Simulation summary

With DFT (r2SCAN), we obtain for trirubidium hydrogen diselenate (Rb3HSe2O8) in C2/c a mean Bader charge (Rb) of 0.90 e, a mean Bader charge (H) of 0.63 e, a mean Bader charge (Se) of 2.93 e and a mean Bader charge (O) of -1.15 e.